r²SCAN+rVV10 predicts that trigonal F6 Ge1 K1 Li1 (P312, trigonal) has a total spin moment of 0.00 μB per formula unit.
DFT-PBEsol predicts that monoclinic Ba1 Fe2 O14 Sb4 (C2/c, monoclinic) (remark: another spin order may be lower) has a total spin moment of 7.99 μB per formula unit.